First-principles data

Task: estimate the MACE-MPA-0 (machine-learned potential) result for Ta$_{6}$FeAl$_{2}$ (space group P$\bar{6}$2m).
Answer: cell volume 148.9 Å³ and number of formula units Z 1

Q: What does DFT (r2SCAN) give for Sr$_{3}$Pd$_{3}$Al$_{2}$ (space group Pnma)?
A: The cell volume V (Z = 4) is 802.6 Å³.

Task: estimate the MACE-MPA-0 (machine-learned potential) result for TiRu4Al3 (space group I4/mmm).
Answer: unit-cell volume 222.8 Å³ and number of formula units Z 2

Task: estimate the DFT-PBE result for lead metastannate (space group Amm2).
Answer: volume of the conventional unit cell (10 atoms) 142.4 Å³

Task: estimate the r²SCAN+rVV10 result for NbCrS5 (space group P21/m).
Answer: conventional cell volume 262.3 Å³ and number of atoms in the cell 14

Q: What does DFT (r2SCAN) give for Li$_{2}$BaTiO$_{4}$ (space group I$\bar{4}$2m)?
A: The cell volume V is 212.6 Å³ and the number of atoms in the cell is 16.

Q: What does hybrid DFT (HSE06) give for HfZrTa$_{2}$Ge$_{2}$ (space group I4mm)?
A: The volume of the conventional unit cell is 220.9 Å³ and the number of atoms in the cell is 12.

Task: estimate the HSEsol result for beta-cobalt monoaluminide.
Answer: volume of the unit cell 21.72 Å³ and number of formula units Z 1

Task: estimate the DFT (r2SCAN) result for Na$_{2}$Mg$_{3}$F$_{8}$ (space group R$\bar{3}$m).
Answer: unit cell volume (hexagonal axes, Z = 3) 485.5 Å³

Task: estimate the r²SCAN+U+rVV10 result for CoInF$_{7}$ (space group P1).
Answer: volume of the conventional unit cell 737.6 Å³ and number of atoms in the cell 54

Q: What does r²SCAN+D3(BJ)-ATM give for Fr$_{2}$RbLuF$_{6}$ (space group Fm$\bar{3}$m)?
A: The volume of the conventional unit cell is 883.7 Å³ and the number of atoms in the cell is 40.

Q: What does hybrid DFT (HSE06) give for In$_{3}$GaAs$_{4}$ (space group Pmm2)?
A: The unit cell volume is 216.1 Å³ and the number of formula units Z is 1.

Task: estimate the PET-MAD-S 1.6 (machine-learned potential) result for lanthanum fluoride sulfide (space group P$\bar{6}$m2).
Answer: unit cell volume (3 atoms) 59.49 Å³

Q: What does hybrid DFT (HSE06) give for Ti2CrRuN4 (space group P-6m2)?
A: The unit cell volume (8 atoms) is 73.10 Å³.

Task: estimate the PET-MAD-S 1.6 (machine-learned potential) result for TaZrC2 (space group P-6).
Answer: cell volume V (Z = 3) 161.6 Å³

Task: estimate the DFT (r2SCAN) result for BaCuTe$_{2}$ (space group P4/nmm).
Answer: unit cell volume 248.6 Å³ and number of formula units Z 2

Task: estimate the DFT (r2SCAN) result for orthorhombic DyIr₃Si₂ (space group Imma, #74).
Answer: cell volume V 382.1 Å³ and number of atoms in the cell 24

Task: estimate the SevenNet-l3i5 (machine-learned potential) result for PtMn (space group P4/mmm) (remark: doubtful: it relaxed to a cell whose proportions differ from the given one's by over 8%).
Answer: unit cell volume (2 atoms) 30.43 Å³ and volume per atom 15.21 Å³

Task: estimate the PBEsol+D3(BJ) result for lithium tetraselenophosphate (space group I$\bar{4}$2m) (remark: doubtful: it relaxed to a cell whose proportions differ from the given one's by over 8%).
Answer: cell volume (16 atoms) 342.0 Å³

Q: What does hybrid DFT (HSE06) give for Cu$_{2}$HgSiTe$_{3}$S (space group Cm)?
A: The volume of the unit cell is 414.1 Å³ and the number of formula units Z is 2.

Q: What does DFT-PBEsol give for VCo$_{3}$Al$_{2}$ (space group P4/mmm)?
A: The unit cell volume (6 atoms) is 68.62 Å³.

Q: What does DFT (r2SCAN) give for Hf4C3As (space group P63/mmc)?
A: The unit cell volume is 225.8 Å³ and the number of atoms in the cell is 16.

Task: estimate the DFT (r2SCAN) result for YGa$_{3}$N$_{4}$ (space group Pca2$_{1}$).
Answer: volume of the conventional unit cell 802.6 Å³, number of atoms in the cell 64 and volume per atom 12.54 Å³

Task: estimate the PET-OMAD-S (machine-learned potential) result for 3R-calcium digermanide.
Answer: volume of the conventional unit cell (hexagonal axes, Z = 3) 210.2 Å³